{"formula": "BrCl", "sg": "P-1", "xc": "r2SCAN+rVV10", "magnetic moment per formula unit [μB]": 0.00}
{"formula": "TlAcSe2", "sg": "No. 225", "xc": "optB86b-vdW", "magnetic moment per formula unit [μB]": 0.00}
{"formula": "V17MnGa2Ge4", "sg": "No. 25", "xc": "PBE", "magnetic moment per formula unit [μB]": 0.00}
{"formula": "La5Th3Ge6", "sg": "No. 1", "xc": "r2SCAN", "magnetic moment per formula unit [μB]": 0.00}